Calculated properties

r2SCAN meta-GGA predicts that Y4GeAs2 (I-42d) has a unit cell volume of 674.0 Å³ and a number of atoms in the cell of 28.
HSEsol predicts that Al7Ga8Cu15BiAgTe32 (P1) has a unit cell volume of 1747 Å³ and a number of atoms in the cell of 64.